First-principles data

YbFe4Cm3O12 (space group Pm), 57Fe Mössbauer spectrum by r2SCAN → mean isomer shift δ (vs. α-Fe) 0.48 mm/s
La6CBi2N (space group Fm-3m) by r²SCAN+rVV10 → G-modulus 40.5 GPa, Young modulus 102 GPa, Poisson coefficient 0.26, density 7.78 g/cc, K 72.3 GPa, universal anisotropy 0.14
PtCuAg (space group I4mm) by r2SCAN → volume-normalised absorption cross-section of a small spherical particle in water over 400–700 nm 20 μm²/μm³, volume-normalised absorption cross-section of a small spherical particle in water over 700–1350 nm 5.4 μm²/μm³
Sc0.5Ca0.5Ge (space group Cmcm), random alloy by r2SCAN → alloy formation energy relative to the end members 74.7 meV atom⁻¹, regular-solution interaction parameter 0.598 eV per shared site, density 4.43 g/cc, volume expansion relative to Vegard's rule -0.7 %